[vdW-DF-cx] lithium iron(II) phosphate [Pnma]: volume of the unit cell = 287.8 Å³, number of atoms in the cell = 28
[PBEsol] orthorhombic β-lithium aluminium oxide: unit cell volume (16 atoms) = 161.6 Å³
[r2SCAN+D4] ZrTeCl2 [Imm2]: cell volume V = 239.3 Å³, number of atoms in the cell = 8, volume per atom = 29.91 Å³
[PBE] Y2TaNbO8 [Immm]: volume of the conventional unit cell = 324.0 Å³, number of atoms in the cell = 24
[r2SCAN+rVV10] HgAlPSe [Pca21]: cell volume V = 381.3 Å³, number of formula units Z = 4
[PBE] Ga4AlSb5 [R3m]: volume of the unit cell (hexagonal axes) = 901.8 Å³, number of formula units Z = 3, volume per atom = 30.06 Å³
[BLYP] Zr2AlN [R-3m]: conventional cell volume (hexagonal axes) = 205.6 Å³, number of atoms in the cell = 12
[PBEsol] MgGd3O [Pm-3m] (remark: not the ground state): unit cell volume (Z = 1) = 112.1 Å³